Calculated properties

When Mo1 Nb1 W1 [No. 42] is calculated with r²SCAN, the Drude plasma frequency is 7.38 eV, the root mean square (RMS) electron velocity on the Fermi surface is 8.47 ×10⁵ m/s, the ρλ is 7.99 ×10⁻¹⁶ Ω m², the minimum plasma energy ħω_p is 7.03 eV, the maximum plasma frequency is 7.68 eV and the resistivity scaling figure of merit ρλ for the best axis is 7.38 ×10⁻¹⁶ Ω m².